DFT results

formula; symmetry; theory; remark; result
Y2Rh3Pt; R-3m; r²SCAN; -; "shear modulus 68.3 GPa; Young's modulus 181 GPa; Poisson ratio 0.32; density 10.6 g/cm³; hydrostatic bulk modulus 171 GPa; universal anisotropy index 0.29"
Y4SnCSb; Cmcm; r²SCAN; -; "interband ε2 (0.5 eV) 24; interband ε2 (0.75 eV) 23; interband ε2 (1 eV) 15; interband ε2 (1.25 eV) 11; interband ε2 (1.5 eV) 9.3; interband ε2 (2 eV) 12"
LaFeSn; P4/nmm; r²SCAN; metallic, and in good metals electrons carry most of the heat; "bulk over shear modulus 2.00; longitudinal sound speed 3.86 km/s; transverse sound speed 2.12 km/s; mean sound speed 2.36 km/s; Debye temperature 239 K; minimum lattice thermal conductivity 0.52 W/(m K)"
Fe2Pd2Pt; Immm; r²SCAN; -; "colour CIELAB (L*) 82; colour CIELAB (a*) -2; colour CIELAB (b*) -1; colour CIELAB (C*) 2"